Calculations on Y2MnFeO6 (P21/c) with r²SCAN+U yield an energy above the hull (EAH) of 20 meV/atom and a density ρ of 5.65 g cm⁻³. Calculations on tetragonal NbV₃O₁₀ (No. 115) with r²SCAN+rVV10 yield an energy above the hull (EAH) of 98 meV/atom, a cohesive energy of 6.10 eV per atom and a density ρ of 3.75 g cm⁻³.